formula; symmetry; functional; E_hull [meV atom⁻¹]; crystal binding energy relative to isolated atoms [eV atom⁻¹]; density [g/cc]; E_form (SOC) [eV atom⁻¹]
LaAuS2; Pc; r2SCAN+rVV10; 118; 5.07; 5.98; -1.510